{"compound": "La3Co", "space_group": "Pnma", "method": "r2SCAN meta-GGA", "principal component of the electric field gradient at the cobalt site [×10²¹ V/m²]": 10.8, "absolute value of the nuclear quadrupole coupling constant of cobalt [MHz]": 109, "highest ν_NQR(Co) [MHz]": 23.4}